Simulation summary

Q: What does DFT-LDA give for ReSnS4 (space group Cm, No. 8)?
A: The conventional cell volume is 228.7 Å³, the number of formula units Z is 2 and the volume per atom is 19.06 Å³.

Task: estimate the r²SCAN result for Ta3Ru4TiO16 (space group Pmm2, No. 25).
Answer: conventional cell volume 265.2 Å³, number of formula units Z 1 and volume per atom 11.05 Å³

Q: What does EAM (force field) give for Ni5AuAg2 (space group Fmm2)?
A: The conventional cell volume (32 atoms) is 435.6 Å³.

Task: estimate the PET-OMat-S (machine-learned potential) result for LiC6 (space group P6/mmm).
Answer: conventional cell volume 60.72 Å³, number of atoms in the cell 7 and volume per atom 8.675 Å³

Task: estimate the r²SCAN result for Zr3WC4 (space group P63/mmc).
Answer: conventional cell volume (Z = 2) 195.2 Å³

Q: What does DFT-LDA give for Zn3CaO4 (space group Pm-3m, No. 221)?
A: The conventional cell volume (8 atoms) is 82.29 Å³.

Task: estimate the GGA-PBEsol result for Ag2S (silver sulfide) (space group Cmcm, No. 63).
Answer: conventional cell volume (12 atoms) 231.8 Å³ and volume per atom 19.32 Å³

Q: What does r2SCAN+rVV10 give for PuAgRbSeS2 (space group P21/m, No. 11)?
A: The conventional cell volume (Z = 2) is 328.0 Å³.

Task: estimate the r²SCAN result for KCuC2O6 (space group R-3, No. 148).
Answer: conventional cell volume (hexagonal axes, Z = 3) 358.5 Å³

Task: estimate the HSE result for IrAl5Ga2O12 (space group P-1, No. 2).
Answer: conventional cell volume 398.0 Å³ and number of formula units Z 2

Task: estimate the r²SCAN result for Fe2HfP2 (space group P21/m, No. 11).
Answer: conventional cell volume (10 atoms) 126.4 Å³

Q: What does r2SCAN+rVV10 give for AlAsO3 (aluminum arsenite) (space group Pnma, No. 62)?
A: The conventional cell volume is 195.2 Å³ and the number of atoms in the cell is 20.

Q: What does GGA-PBEsol give for Ba2AgAuSb2 (space group Pc)?
A: The conventional cell volume is 364.6 Å³ and the number of atoms in the cell is 12.

Q: What does r²SCAN give for V2TeCl2 (space group P63/mmc)?
A: The conventional cell volume is 233.1 Å³ and the number of formula units Z is 2.

Q: What does revPBE+D3 give for SnTl2S3 (space group C2/m, No. 12) (remark: D3 may have made this false)?
A: The conventional cell volume (Z = 4) is 693.1 Å³.

Task: estimate the BEEF-vdW result for Pt2SSe2Te (space group P3m1, No. 156).
Answer: conventional cell volume 146.1 Å³ and number of formula units Z 1